sinoite (disilicon dinitride oxide), B$_{\mathrm{Si}}$-H$_{\mathrm{i}}$ associate; r²SCAN (remark: B_Si–H_i(-2) is lower with its parts further apart); (2-/0) CTL above the VBM: 4.21 eV
YBS$_{3}$O$_{12}$ (space group C2/c, no. 15), Mg$_{\mathrm{Y}}$ center; HSE06 (remark: further charges may be stable); (-/0) CTL above the VBM: 0.97 eV; (-/0) CTL below the CBM: 6.60 eV
K$_{3}$Na$_{2}$SnP$_{3}$ (space group Cmce, no. 64), Na$_{\mathrm{Sn}}$ center; r2SCAN+rVV10 with HSE06 band edges (remark: further charges may be stable); (+/2+) CTL above the VBM: 0.41 eV; (+/2+) CTL below the CBM: 1.41 eV; (-/+) CTL above the VBM: 0.48 eV; (-/+) CTL below the CBM: 1.34 eV; (3-/2-) CTL above the VBM: 1.74 eV; (3-/2-) CTL below the CBM: 0.08 eV
K3P6N11 (space group P4132), interstitial H; HSE06; (-/+) CTL above the VBM: 3.11 eV; (-/+) CTL below the CBM: 2.29 eV
Ag3TaS4 (space group P-43m), S vacancy; HSE06; (-/0) CTL above the VBM: 2.68 eV; (-/0) CTL below the CBM: 0.10 eV
wurtzite gallium(III) nitride (space group P6$_{3}$mc, no. 186), S$_{\mathrm{N}}$ center; r2SCAN with HSE06 band edges (remark: further charges may be stable); (0/+) CTL above the VBM: 3.17 eV; (0/+) CTL below the CBM: 0.03 eV; vs experiment: GaN (P63mc): defect level below the conduction band = 48 meV, or 0.048 eV (for S, donor, ion-implanted), defect level below the conduction band = 48 meV (for S, donor, S-implanted and annealed, uncertainty 10 meV, temperature-dependent Hall)
silver gallium germanium sulfide (space group I-4, no. 82), Ga$_{\mathrm{Ag}}$ center; HSE06 (remark: further charges may be stable); (0/2+) CTL above the VBM: 1.75 eV; (0/2+) CTL below the CBM: 1.32 eV
AgC6F5 (space group Cmcm), O on F's site, site 8g at 0.24 0.4 0.25; HSE06; (-/0) CTL above the VBM: 1.97 eV; (-/0) CTL below the CBM: 2.03 eV
Rb$_{2}$Ag$_{4}$S$_{3}$ (space group C2/m, no. 12), Cl$_{\mathrm{S}}$ center, site 4i at 0.36 0 0.46; DD-RSH-CAM; (0/+) CTL above the VBM: 1.37 eV; (0/+) CTL below the CBM: 0.02 eV
21R-carborundum (space group R3m, no. 160), Ni$_{\mathrm{Si}}$ center, site 3a at 0 0 0.24; r2SCAN with HSE06 band edges; (+/2+) CTL above the VBM: 0.29 eV; (+/2+) CTL below the CBM: 2.45 eV; (0/+) CTL above the VBM: 0.79 eV; (0/+) CTL below the CBM: 1.95 eV; (-/0) CTL above the VBM: 1.48 eV; (-/0) CTL below the CBM: 1.26 eV
Ir$_{3}$Si$_{5}$ (space group P2$_{1}$/c, no. 14), Vac$_{\mathrm{Ir}}$ center, site 4e at 0.05 0.25 0.26; r2SCAN with HSE06 band edges (remark: further charges may be stable); (-/0) CTL above the VBM: 0.01 eV; (-/0) CTL below the CBM: 1.49 eV; (3-/-) CTL above the VBM: 1.20 eV; (3-/-) CTL below the CBM: 0.30 eV
Mg$_{2}$Cd$_{2}$Te$_{3}$Se (space group C2, no. 5), Ce$_{\mathrm{Cd}}$ center; r2SCAN+rVV10 with HSE06 band edges (remark: further charges may be stable); (0/+) CTL above the VBM: 2.18 eV; (0/+) CTL below the CBM: 0.14 eV
Ba$_{2}$BN$_{2}$F (space group Pnma, no. 62), C$_{\mathrm{N}}$ center, site 4c at 0.31 0.25 0.74; DD-RSH-CAM; (0/+) CTL above the VBM: 1.57 eV; (0/+) CTL below the CBM: 3.27 eV; (-/0) CTL above the VBM: 2.37 eV; (-/0) CTL below the CBM: 2.47 eV
YCuTeS (space group P2$_{1}$/c, no. 14), F$_{\mathrm{S}}$ center; HSE06; (0/+) CTL above the VBM: 1.13 eV; (0/+) CTL below the CBM: 0.00 eV
BiSiTe$_{3}$ (space group R-3, no. 148), F$_{\mathrm{Te}}$ center; HSE06 (remark: further charges may be stable); (0/+) CTL above the VBM: 0.86 eV; (0/+) CTL below the CBM: 0.38 eV
A-type lanthanum(III) oxide, Ge$_{\mathrm{La}}$-H$_{\mathrm{i}}$ associate; HSE06 (remark: the host may rearrange around Ge_La–H_i(-2); some electrons of Ge_La–H_i(-3) may be the host's own; the host may rearrange around Ge_La–H_i(-3)); (3-/2-) CTL above the VBM: 5.25 eV; (3-/2-) CTL below the CBM: 0.06 eV
Zn2TeS (space group Cm), interstitial S; r2SCAN with HSE06 band edges (remark: further charges may be stable); (2-/0) CTL above the VBM: 1.85 eV; (2-/0) CTL below the CBM: 0.25 eV
calcium selenogallate (space group I422, no. 97), Ga$_{\mathrm{Se}}$ center; r2SCAN+rVV10 with HSE06 band edges (remark: further charges may be stable); (2+/3+) CTL above the VBM: 0.66 eV; (2+/3+) CTL below the CBM: 1.97 eV; (+/2+) CTL above the VBM: 0.73 eV; (+/2+) CTL below the CBM: 1.90 eV; (0/+) CTL above the VBM: 1.58 eV; (0/+) CTL below the CBM: 1.05 eV
antifluorite disodium selenide, Vac$_{\mathrm{Se}}$ center; DD-RSH-CAM (remark: further charges may be stable); (+/2+) CTL above the VBM: 2.18 eV; (+/2+) CTL below the CBM: 2.12 eV; (0/+) CTL above the VBM: 3.11 eV; (0/+) CTL below the CBM: 1.18 eV
monoclinic double perovskite Sr$_{2}$InNbO$_{6}$, H$_{\mathrm{i}}$ center; r2SCAN with HSE06 band edges (remark: further charges may be stable); (-/+) CTL above the VBM: 4.20 eV; (-/+) CTL below the CBM: 1.07 eV
SrZr$_{4}$(AsO$_{4}$)$_{6}$ (space group R-3, no. 148), Al$_{\mathrm{Zr}}$ center, site 6c at 0 0 0.15; r2SCAN with HSE06 band edges (remark: further charges may be stable); (-/0) CTL above the VBM: 1.79 eV; (-/0) CTL below the CBM: 4.61 eV
monoclinic hafnium dioxide (space group P2$_{1}$/c, no. 14), Vac$_{\mathrm{O}}$-Vac$_{\mathrm{O}}$ associate; r²SCAN; (3-/2-) CTL above the VBM: 4.73 eV